Simulation summary

## Ga1 Sn1 Y4 (C2/c, No. 15)
r²SCAN results
bandwidth of spin-wave excitations: 492 meV

## As2 Fe1 Ta6 (P-62m, No. 189)
r²SCAN results
remark: The state that began with all its spins parallel has lost its moments, and lies 0.99 meV per spin above this order in r2SCAN, which is far less than parallel spins do in the model. So its spins don't follow the model, and none of these values can be relied on
bandwidth of spin-wave excitations: 104 meV